Computed values

HSEsol run on Ag8Hg3MnGe4O16 [Imm2] finished: atomic volume = 14.5 Å^3/atom
r²SCAN run on BaMgIrGa2 [P4/mmm] finished: shear modulus = 41.3 GPa, E = 104 GPa, Poisson coefficient = 0.27, ρ = 6.92 g cm⁻³, bulk modulus of elasticity = 73.5 GPa, universal elastic anisotropy index = 2.5
r2SCAN+U run on Cs7Fe2O8 [P21/c] finished: Bader partial charge averaged over Cs sites = 0.83 e, Bader partial charge averaged over Fe sites = 1.77 e, Bader partial charge averaged over O sites = -1.17 e
r2SCAN+rVV10 run on Ba2SrLaSe4 [P2/m] finished: EFG tensor eigenvalue Vzz for Sr = 1.16 ×10²¹ V/m², ηQ(Sr) = 0.04, modulus of the strontium nuclear quadrupole coupling e²Qq/h = 8.54 MHz, highest nuclear quadrupole resonance frequency of strontium = 1.42 MHz, EFG tensor eigenvalue Vzz for La = 1.83 ×10²¹ V/m², ηQ(La) = 0.27
r2SCANh run on zincblende aluminum phosphide finished: c33 = 140 GPa, c44 = 68.0 GPa, c66 = 68.0 GPa
r2SCAN+rVV10 run on yttrium(III) selenide (Y2Se3) [Pnma] finished: ρ = 5.66 g cm⁻³, energy above the convex hull of competing phases = -67 meV/atom, cohesive energy (E_coh) = 5.55 eV atom⁻¹; vs experiment: Y2Se3 (Fddd): density = 5.13 g/cm³
r²SCAN run on CsInO2 [R3m] finished: atomic volume = 17.2 Å^3/atom
r²SCAN run on TiIr2 [Immm] finished: net spin moment = 0.00 Bohr magnetons per atom